First-principles data

| Compound | Space group | Functional | Result |
|---|---|---|---|
| ScZnInGa | Pmmm | r2SCAN | field gradient Vzz (Ga) 7.47 ×10²¹ V/m²; field gradient's asymmetry (Ga) 0.08; quadrupole coupling size (Ga) 30.9 MHz; highest NQR line (Ga) 15.5 MHz |
| Ba2Au2In | P4/mbm | r2SCAN | field gradient Vzz (Ba) -4.41 ×10²¹ V/m²; quadrupole coupling size (Ba) 25.2 MHz; highest NQR line (Ba) 12.6 MHz; field gradient Vzz (In) 1.91 ×10²¹ V/m²; field gradient's asymmetry (In) 0.00 |
| CaNi2Cu3 | P6/mmm | r2SCAN | field gradient Vzz (Ca) 3.05 ×10²¹ V/m²; field gradient's asymmetry (Ca) 0.00; quadrupole coupling size (Ca) 3.01 MHz; highest NQR line (Ca) 0.645 MHz; field gradient Vzz (Ni) -0.99 ×10²¹ V/m²; field gradient's asymmetry (Ni) 0.00 |
| BaZnMn2F8 | P2/m | r²SCAN+U | field gradient Vzz (Ba) 13.3 ×10²¹ V/m²; field gradient's asymmetry (Ba) 0.58; quadrupole coupling size (Ba) 75.7 MHz; highest NQR line (Ba) 39.9 MHz; field gradient Vzz (Zn) 3.39 ×10²¹ V/m²; field gradient's asymmetry (Zn) 0.58 |
| Ba2GeAsP | P21/m | r²SCAN+rVV10 | field gradient Vzz (Ge) 8.25 ×10²¹ V/m²; field gradient's asymmetry (Ge) 0.80; quadrupole coupling size (Ge) 39.1 MHz; highest NQR line (Ge) 6.17 MHz; field gradient Vzz (As) 20.9 ×10²¹ V/m²; field gradient's asymmetry (As) 0.48 |
| Sr2Pd3SnGe4 | P-4m2 | r2SCAN | field gradient Vzz (Sr) 3.10 ×10²¹ V/m²; field gradient's asymmetry (Sr) 0.51; quadrupole coupling size (Sr) 22.8 MHz; highest NQR line (Sr) 3.72 MHz; field gradient Vzz (Sn) -9.84 ×10²¹ V/m²; field gradient's asymmetry (Sn) 0.00 |
| Ti3Fe2Co | P-3m1 | r2SCAN | field gradient Vzz (Co) -0.12 ×10²¹ V/m²; field gradient's asymmetry (Co) 0.00; quadrupole coupling size (Co) 1.19 MHz; highest NQR line (Co) 0.255 MHz |
| KFeAlH6 | P312 | r2SCAN | field gradient Vzz (Al) 3.81 ×10²¹ V/m²; field gradient's asymmetry (Al) 0.00; quadrupole coupling size (Al) 13.5 MHz; highest NQR line (Al) 4.05 MHz; field gradient Vzz (H) 0.90 ×10²¹ V/m²; field gradient's asymmetry (H) 0.90 |
| La2AcO4Br | P4/mmm | r2SCAN | field gradient Vzz (O) -1.71 ×10²¹ V/m²; field gradient's asymmetry (O) 0.06; quadrupole coupling size (O) 1.06 MHz; highest NQR line (O) 0.317 MHz; field gradient Vzz (Br) -5.93 ×10²¹ V/m²; field gradient's asymmetry (Br) 0.00 |
| RbLuSe2 | P63/mmc | r²SCAN+rVV10 | field gradient Vzz (Rb) -6.68 ×10²¹ V/m²; field gradient's asymmetry (Rb) 0.00; quadrupole coupling size (Rb) 21.6 MHz; highest NQR line (Rb) 10.8 MHz; field gradient Vzz (Lu) 2.35 ×10²¹ V/m²; field gradient's asymmetry (Lu) 0.00 |
| Mg8RhPd2 | C2/m | r2SCAN | field gradient Vzz (Rh) -2.16 ×10²¹ V/m²; field gradient's asymmetry (Rh) 0.40; field gradient Vzz (Pd) 2.28 ×10²¹ V/m²; field gradient's asymmetry (Pd) 0.39; quadrupole coupling size (Pd) 36.4 MHz; highest NQR line (Pd) 10.6 MHz |
| KBe3VF9 | P-6c2 | r²SCAN+U | field gradient Vzz (K) 2.03 ×10²¹ V/m²; field gradient's asymmetry (K) 0.00; quadrupole coupling size (K) 2.95 MHz; highest NQR line (K) 1.48 MHz; field gradient Vzz (Be) 0.21 ×10²¹ V/m²; field gradient's asymmetry (Be) 0.76 |
| Dy2CuB8O16 | P21/c | r²SCAN+U | field gradient Vzz (Cu) -18.3 ×10²¹ V/m²; field gradient's asymmetry (Cu) 0.11; quadrupole coupling size (Cu) 97.2 MHz; highest NQR line (Cu) 48.7 MHz |
| Fr2TlCuBr6 | Fm-3m | r²SCAN+rVV10 | field gradient Vzz (Fr) 0.00 ×10²¹ V/m²; field gradient Vzz (Tl) 0.00 ×10²¹ V/m²; field gradient Vzz (Cu) 0.00 ×10²¹ V/m²; field gradient Vzz (Br) 37.7 ×10²¹ V/m²; field gradient's asymmetry (Br) 0.00; quadrupole coupling size (Br) 281 MHz |
| MgIr3B | R-3m | r2SCAN | field gradient Vzz (Mg) 1.81 ×10²¹ V/m²; field gradient's asymmetry (Mg) 0.00; quadrupole coupling size (Mg) 8.73 MHz; highest NQR line (Mg) 2.62 MHz; field gradient's asymmetry (B) 0.00 |
| Cu6InAl6 | Immm | r2SCAN | field gradient Vzz (In) -0.71 ×10²¹ V/m²; field gradient's asymmetry (In) 0.17; quadrupole coupling size (In) 13.3 MHz; highest NQR line (In) 2.21 MHz |